DFT results

Compound  Symmetry  Functional  Result  expt.
NaErSi2O6  C2/c  r2SCAN shifted to the HSE06 gap  index of refraction at 589 nm for light polarized 13° from the c-axis 1.64; refractive index at 589 nm for light polarized along b 1.66; refractive index at 589 nm in a direction 30° from the a axis 1.66  -
orthorhombic Nb₃CaO₆  No. 71  r2SCAN shifted to the HSE06 gap  refractive index along the a axis at 589 nm 2.44; refractive index at 589 nm for light polarized along b 2.09; index of refraction for c-polarized light (589 nm) 2.77  -
monoclinic ScCoSr₂O₅  No. 4  r2SCAN+U shifted to the HSE06 gap  refractive index at 589 nm for light polarized along b 2.05; index of refraction at 589 nm for light polarized 6° from the c-axis 2.07; RI at 589 nm (almost normal to the bc plane) 2.09  -
monoclinic AuMgTlSe₂  No. 13  r2SCAN+rVV10 shifted to the HSE06 gap  index of refraction at 589 nm for light polarized 35° from the c-axis 2.84; refractive index at 589 nm in a direction 19° from the a axis 3.07; refractive index at 589 nm for light polarized along b 3.10  -
triclinic C₁₂H₁₄Cl₂O₅S  No. 2  r2SCAN+rVV10 shifted to the HSE06 gap  refractive index at 589 nm for light polarized at 11° to b 1.65; refractive index at 589 nm in a direction 12° from the a axis 1.87; index of refraction at 589 nm for light polarized 34° from the c-axis 1.89  -
monoclinic C₆H₆BrCuNO₄  No. 14  r2SCAN+rVV10 shifted to the HSE06 gap  n(589 nm) nearly ⊥ ab 1.71; refractive index at 589 nm for light polarized along b 1.72; refractive index at 589 nm in a direction 9° from the a axis 1.95  -
trigonal Mg₂SiO₄  No. 164  r2SCAN shifted to the HSE06 gap  n_o(589 nm) 1.63; index of refraction for c-polarized light (589 nm) 1.65  Mg2SiO4 (forsterite): refractive index 1.67 (at 589 nm, single value for birefringent crystal); Mg2SiO4 (orthorhombic, Pnma): refractive index 1.65 (at 589 nm)
C14H14AgN5O3  P2/c  r2SCAN+rVV10 shifted to the HSE06 gap  refractive index at 589 nm for light polarized along b 1.80; index of refraction for c-polarized light (589 nm) 1.85; n(589 nm) for E ⊥ bc 2.12  -
orthorhombic CoSrO₃  No. 20  r2SCAN+U shifted to the HSE06 gap  refractive index along the a axis at 589 nm 3.00; refractive index at 589 nm for light polarized along b 3.17; index of refraction for c-polarized light (589 nm) 3.39  -
C14H28CuN2O12S2  P-1  r2SCAN+rVV10 shifted to the HSE06 gap  index of refraction at 589 nm for light polarized 46° from the c-axis 1.52; refractive index at 589 nm in a direction 13° from the a axis 1.68; refractive index at 589 nm for light polarized at 46° to b 1.68  -
Ca3BCNBr2  Pnma  r2SCAN shifted to the HSE06 gap  refractive index along the a axis at 589 nm 2.10; refractive index at 589 nm for light polarized along b 2.06; index of refraction for c-polarized light (589 nm) 2.30  -
triclinic C₁₈H₁₄N₂O₄  No. 2  r2SCAN+rVV10 shifted to the HSE06 gap  index of refraction at 589 nm for light polarized 52° from the c-axis 1.52; refractive index at 589 nm in a direction 23° from the a axis 1.99; refractive index at 589 nm for light polarized at 31° to b 2.15  -